Q: What does r2SCAN meta-GGA give for CaPtGeSi2 [I4mm]?
A: The bulk modulus is 104 GPa.